Rb2LiInF6:Cr³⁺ under a pressure of 4 GPa by our DFT code and PySCF (periodic CASCI) -> ⁴A_2 → ²E transition energy 1.936 eV, Stokes shift energy of the ⁴T_2 level 0.434 eV, emission transition energy 1.423 eV